{"compound": "Cu2BaAs2", "space_group": "I4/mmm, No. 139", "method": "DFT (r2SCAN)", "remark": "metallic, and in good metals electrons carry most of the heat", "electronic thermal conductivity LσT at 300 K (Wiedemann–Franz) [W/(m·K)]": 15, "K/μ": 2.15, "P-wave velocity V_P [km/s]": 3.93, "shear-wave speed c_s [km/s]": 2.10, "average sound velocity [km/s]": 2.35, "Debye temperature (Θ_D) [K]": 254, "minimum lattice thermal conductivity κ_min [W/(m·K)]": 0.60}